DFT results

LaTaCuSi in C2/m; r²SCAN (remark: the magnetic order is undecided); net moment 0.0 μB/formula unit
monoclinic Al4InN5 in P21; HSE; total spin moment 0.00 μB/formula unit
h-boron nitride in P63/mmc; optB86b-vdW; net magnetic moment 0.00 μB per formula unit
tetragonal Au4Ni5 in I4/mmm; r²SCAN (remark: another spin order may be lower); net magnetic moment 2.97 μB/formula unit
triclinic SnMnLaCaO6 in P1; r2SCAN+U; magnetic moment per formula unit 4.0 μB
Sc4Zn3Ga in Im-3m; r²SCAN; magnetic moment 0.00 μB per formula unit
orthorhombic TiSi3 in Cmcm; r²SCAN; magnetic moment 0.00 μB/formula unit
Sr2FeSn2O7 in P-421m; PBE+U; total spin moment 0.00 μB per formula unit
tetragonal CuRh9Fe2 in P4/mmm; r²SCAN; magnetic moment 0.00 μB per formula unit
Na3NdBi in P4/nmm; r²SCAN (remark: 4f moments left out); total spin moment 0.00 μB per formula unit
tetragonal Mo2Ac2O7 in I41/a; r2SCAN+U; net moment 4.00 μB/formula unit
Mn2SbO6 in P42/mnm; PBE+U; total magnetic moment 7.00 μB per formula unit
rhombohedral W10Ba13O39 in R-3m; r²SCAN; magnetic moment per formula unit 0.00 μB
ZnCdMnNbO6 in P1; TM (remark: another spin order may be lower); magnetic moment 4.0 μB per formula unit
tetragonal Ir2CoCr in P4/mmm; GGA-PBEsol (remark: another spin order may be lower); total spin moment per formula unit 0.85 μB
Rh5Pt4 in I4/mmm; r²SCAN (remark: the magnetic order is undecided); net magnetic moment 3.95 μB/formula unit
triclinic Ti2YCeBa2N6 in P-1; r²SCAN (remark: the magnetic order is undecided); total spin moment per formula unit 1.00 μB
rhombohedral Mn2Ti4Sc in R-3m; r²SCAN; total magnetic moment per formula unit 0.00 μB
trigonal Mn2TiSe6 in P-3m1; LDA; net moment 5.74 μB/formula unit
monoclinic NiFeSe4 in P21/c; HSE (remark: other calculations of this phase find no net moment); net moment 1.96 μB/formula unit
tetragonal GaMg2CuS4 in I-42m; r2SCAN+rVV10; total spin moment 0.00 μB/formula unit
alpha′-Ag3In in Pm-3m; r²SCAN; net magnetic moment 0.00 μB/formula unit
hexagonal Ni3MnSc2 in P63/mmc; GGA-PBEsol; total magnetic moment per formula unit 2.81 μB
zinc-blende GaAs in F-43m; HSE; magnetic moment per formula unit 0.00 μB
triclinic lanthanum gallium garnet in P1; r²SCAN; magnetic moment 0.00 μB/formula unit
tetragonal FeCu2Br4 in I-42m; r²SCAN; magnetic moment 0.00 μB/formula unit
orthorhombic Cu4Mg9Y11 in Cmmm; r²SCAN (remark: the magnetic order is undecided); net magnetic moment 0.00 μB per formula unit
La12Y11BiO24(O2)12 in Cm; r²SCAN; total magnetic moment 0.00 μB per formula unit
orthorhombic VMnO3 in Cmcm; r2SCAN+U; net magnetic moment 6.0 μB per formula unit
CuZnFe4O8 in R3m; PBE+U; net magnetic moment 11.00 μB/formula unit
Mn3Fe2SiC in Cmcm; r²SCAN; total magnetic moment 0.00 μB/formula unit
cubic Ag3Li in Pm-3m; r²SCAN; magnetic moment per formula unit 0.00 μB